First-principles data

compound, space group, case, theory, remark, result
Cs2RbGaF6, R-3, -, DFT-PBEsol, -, GH 13.87 GPa; Hill-averaged Young's modulus 37.00 GPa; elastic stiffness coefficient c11 53.38 GPa; elastic stiffness coefficient c12 25.99 GPa; elastic stiffness coefficient c13 31.52 GPa
In2GaNAs2, I-4m2, -, PET-MAD-S 1.6 (machine-learned potential), -, GH 37.17 GPa; Hill-averaged Young's modulus 96.08 GPa; elastic stiffness coefficient c11 139.6 GPa; elastic stiffness coefficient c12 33.81 GPa; elastic stiffness coefficient c13 60.10 GPa; elastic stiffness coefficient c33 107.6 GPa
ordered Cd0.75Zn0.25Br2, R-3m, -, r²SCAN+rVV10, -, effective mass of electrons 0.29 m₀
Rb2CaCe2S6, C2/m, -, DFT-HSE06, -, calculated band-gap energy 2.47 eV
Zr6C2N, P-31m, -, DFT-r2SCAN, -, mean atomic volume 17.0 Å³ per atom
amorphous As20Te53S27 (at.%), -, -, r²SCAN+rVV10, a learned potential made the glass, "vibrational specific heat (harmonic, T = 100 K) 0.198 J/g·K; vibrational specific heat (harmonic, T = 150 K) 0.229 J/g·K; vibrational specific heat (harmonic, T = 200 K) 0.245 J/g·K; vibrational specific heat (harmonic, T = 250 K) 0.254 J/g·K; vibrational specific heat (harmonic, T = 300 K) 0.260 J/g·K; vibrational specific heat (harmonic, T = 400 K) 0.265 J/g·K"
SrAg6Sb2, P4/mmm, -, DFT-r2SCAN, -, avg. Bader vol. (Sr) 21.3 Å^3; avg. Bader vol. (Ag) 19.4 Å^3; avg. Bader vol. (Sb) 32.9 Å^3
Zr2Pt2AlSb, I-42d, at 300 K, DFT-r2SCAN, -, a-axis phonon thermal conductivity κph 12 W/m-K; lattice contribution to the b-axis thermal conductivity 12 W/m-K; c-axis lattice thermal conductivity 12 W/m-K
Ir2ZrIn, Pmmm, -, DFT-r2SCAN, -, minimum Ir–Zr interatomic distance 2.83 angstrom; minimum Ir–In interatomic distance 2.84 angstrom
Rb2CdPb, Cmcm, -, DFT-r2SCAN, -, elastic constant C44 12.6 GPa; elastic constant C55 5.0 GPa; elastic constant C66 3.3 GPa
amorphous (SnO2)0.578(ZnO)0.311(Al2O3)0.111, -, -, r²SCAN+rVV10, a learned potential made the glass, density (d) 5.857 g/cm^3; modulus of elasticity in tension 131.283 GPa; ⟨CN_cation⟩ 5.216; average bond length 2.007 angstrom; formation energy E_f -1.994 eV per atom
amorphous O60Y40, -, "B interstitial (B_{i}), mean over sites", DFT-HSE06, this method failed its lab check; a learned potential made the glass; only 3 of 6 sites gave a value, effective on-site correlation energy U at charge +2 -1.03 eV
amorphous Si27Sb28Te10Se35 (at.%), -, -, r²SCAN+rVV10, a learned potential made the glass, density (d) 4.423 g/cm^3; modulus of elasticity in tension 23.637 GPa; average coordination number 2.840; average bond length 2.527 angstrom; formation energy E_f -0.133 eV per atom
α-AgSbS2, C2/c, holes in the valence band, r²SCAN + spin-orbit coupling, -, thermoelectric power at 900 K and a carrier density of 1e+18 cm⁻³ 779 μV/K; thermoelectric power at 900 K and a carrier density of 1e+19 cm⁻³ 583 μV/K; thermoelectric power at 900 K and a carrier density of 1e+20 cm⁻³ 385 μV/K; thermoelectric power at 900 K and a carrier density of 1e+21 cm⁻³ 190 μV/K
ordered Mg0.25Hg0.75S, P-43m, "S on the Hg site (SHg), in the growth that favours it most", r²SCAN+rVV10 with HSE06 band edges, -, "defect formation energy ΔHD,q (q = -2, EF = EV) 4.34 eV"
NiMnSb(100)/Ag2SiS3(001), -, -, r²SCAN+rVV10, -, shortest nearest-neighbor distance across the interface 2.19 angstrom; interfacial dipole -0.78 eV
AgRhMo2O8, P-3m1, -, DFT-r2SCAN, -, energy above the convex hull 49 meV per atom; cohesive energy 5.09 eV per atom; theoretical density 4.93 g/cm^3
BaC6, P63/mmc, (0001) surface, DFT-r2SCAN, -, WF 2.50 eV
TaTiCo2Pt2Al2, Pmm2, 1 + 1 superlattice, DFT-r2SCAN, -, mean atomic volume 14.0 Å³ per atom
SiGeN2O, P1, "+1.5% biaxial strain in the (001) plane, other dimensions held", DFT-PBEsol, -, strain energy Es 4.577 meV per atom; mean in-plane stress σ∥ (positive = tensile) 3.961 GPa
Ta4N5(100)/CrB(010), -, -, r²SCAN+rVV10, -, work of separation (WoS) 4.25 J m-2; shortest nearest-neighbor distance across the interface 1.94 angstrom; contact potential -0.77 eV
amorphous Si54Al46 oxynitride with 49% N, -, -, r²SCAN+rVV10, a learned potential made the glass, density (d) 2.989 g/cm^3; modulus of elasticity in tension 180.750 GPa; ⟨CN_cation⟩ 4.161; average bond length 1.770 angstrom; formation energy E_f -2.081 eV per atom
Mg14ZnCoO16, P4/mmm, at 600 K, r²SCAN+U, -, phononic part of the thermal conductivity 13 W/m-K; lattice thermal conductivity κl in the absence of isotopic disorder 13 W/m-K; lattice contribution to the thermal conductivity with 100 nm grains 7.6 W/m-K; lattice contribution to the thermal diffusivity 3.1 mm²/s; volumetric specific heat at constant volume 4.10 MJ/(m³ K); heat-capacity-weighted mean anharmonic linewidth relative to frequency (%) 2.4
Si2Cl, R-3m, -, DFT-HSE06, -, calculated lowest direct bandgap 2.478 eV